We ran Boltzmann equation in r2SCAN+U on Mg3VO4 [Pm-3m, No. 221] (temperature: 300, grain: 20) and found that its mean width of the phonons, as a share of their frequency, at 300 K by the Boltzmann equation in r2SCAN+U is 0.68 % and its share of the lattice thermal conductivity that is tunnelling between modes at 300 K by the Boltzmann equation in r2SCAN+U is 1.32 %.